[r2SCAN+rVV10] amorphous Si58Y37Al5 oxynitride with 44% N (remark: a learned potential made the glass): harmonic heat capacity at 100 K = 0.197 J g⁻¹ K⁻¹, harmonic heat capacity at 150 K = 0.311 J g⁻¹ K⁻¹, harmonic heat capacity at 200 K = 0.407 J g⁻¹ K⁻¹, harmonic heat capacity at 250 K = 0.485 J g⁻¹ K⁻¹, harmonic heat capacity at 300 K = 0.549 J g⁻¹ K⁻¹, harmonic heat capacity at 400 K = 0.639 J g⁻¹ K⁻¹
[DFT-r2SCAN] SrNi2Sn2 (space group P4/nmm), (101) surface, ending in half a plane of Sr over NiSn: perpendicular relaxation of the outermost strontium atoms away from the slab's central plane = -0.19 angstrom
[DFT-r2SCAN] Ba3ZrSn2O9 (space group P-3m1): Ba c-axis RMS displacement at 298 K = 0.076 angstrom, rms displacement of Ba perpendicular to c at 298 K = 0.076 angstrom, Zr c-axis RMS displacement at 298 K = 0.053 angstrom, rms displacement of Zr perpendicular to c at 298 K = 0.054 angstrom, Sn c-axis RMS displacement at 298 K = 0.050 angstrom, rms displacement of Sn perpendicular to c at 298 K = 0.050 angstrom
[r2SCAN+rVV10] In₃Te₂ (space group R3̄m) (remark: metallic, and in good metals electrons carry most of the heat): Wiedemann–Franz estimate of the electron thermal conductivity in r2SCAN at 300 K = 23 W/(m K), B/G ratio = 1.81, longitudinal wave velocity = 3.13 km/s, transverse elastic wave velocity vt = 1.76 km/s, average sound velocity = 1.96 km/s, TD = 187 K, minimal lattice thermal conductivity (k_min) = 0.38 W/(m K)
[DFT-HSE06] Cd3Se2S (space group Cc), Se vacancy, site 4a at 0.38 0.08 0.13: transition level (2+/0) above Ev = 1.24 eV, transition level (2+/0) below Ec = 0.45 eV
[r2SCAN+rVV10 shifted to the HSE06 gap] LiAuI₂ (space group R3̄m): n(E ⊥ c) at 589 nm = 1.98, refractive index at 589 nm for light polarized along c = 2.50
[DFT-r2SCAN] CsRb₃AuICl₂ (space group Pm): average distance from the Cs site to its 6 nearest neighbors = 3.578 angstrom
[DFT-PBEsol] HgZn₁₀Tl (space group I4₁/amd): bulk modulus B0 = 76 GPa
[r2SCAN+rVV10] Cu₂HgSiTe₂Se₂ (space group Fmm2): electric field gradient (EFG) Vzz at tellurium nuclei = -36.1 ×10²¹ V/m², asymmetry parameter η of the Te EFG tensor = 0.88, electric field gradient (EFG) Vzz at selenium nuclei = 22.8 ×10²¹ V/m², asymmetry parameter η of the Se EFG tensor = 0.14
[DFT-r2SCAN] Ta₄Ir₅In (space group Pmmm): electric field gradient (EFG) Vzz at indium nuclei = 6.02 ×10²¹ V/m², asymmetry parameter η of the In EFG tensor = 0.70, magnitude of CQ(In) = 112 MHz, In NQR frequency ν_NQR (highest line) = 18.0 MHz
[DFT-r2SCAN] MgNi₇ (space group Fm3̄m): average volume per atom = 11.0 Å³/atom
[HSE06+SOC] AgZnPS₄ (space group Pna2₁), mobile holes (h⁺): 300 K Seebeck coefficient when doped to 1e+18 carriers per cubic centimeter = 510 μV/K, 300 K Seebeck coefficient when doped to 1e+19 carriers per cubic centimeter = 316 μV/K, 300 K Seebeck coefficient when doped to 1e+20 carriers per cubic centimeter = 155 μV/K, 300 K Seebeck coefficient when doped to 1e+21 carriers per cubic centimeter = 68 μV/K
[DFT-r2SCAN] Cu₂CoGaSe₄ (space group I4̄2m): D(E) averaged from about 0.2 eV below to about 0.2 eV above EF = 0.384 states/eV per atom, spin polarisation near the Fermi level = 47.43 %, largest local spin magnetic moment μ_spin = 2.083 μ_B
[DFT-r2SCAN] Pd3As (space group I-4): C11 = 179 GPa, C12 = 157 GPa, C13 = 148 GPa, C33 = 211 GPa, C44 = 31.4 GPa, C66 = 36.8 GPa
[DFT-r2SCAN] Dy3Ni7Be2 (space group R-3m): average volume per atom = 13.5 Å³/atom
[r2SCAN+rVV10] BaAg₂Cl₆ (space group Immm): hyperbolic bandwidth = 0.35 eV, mean imaginary part of the interband dielectric function from 800 to 2500 nm = 3.3